Formula; Symmetry; Theory; Remark; Result
tetragonal CaBa2Se; P4/nmm; DFT (r2SCAN); -; total spin moment per formula unit 0.14 μB
tetragonal VW2HfO8; P-4m2; WC; another spin order may be lower; net magnetic moment 1.40 μB per formula unit
double perovskite ScCa2SbO6; -; DFT (r2SCAN); -; net moment 0.00 μB/formula unit
orthorhombic AgNa2KO2; Pnnm; DFT (r2SCAN); -; magnetic moment 0.00 μB/formula unit
monoclinic Sn2Tl2S3; C2/c; r2SCAN+rVV10; -; magnetic moment per formula unit 0.00 μB
orthorhombic Hg2KF7; Cmmm; DFT (r2SCAN); -; total magnetic moment 1.21 μB per formula unit
tetragonal Fe2TiSc; P4/mmm; LDA (VWN); -; net moment m per formula unit 0.25 Bohr magnetons
Fe9Ti7O24; P1; r2SCAN+U+rVV10; the magnetic order is undecided; total spin moment per formula unit 28.0 μB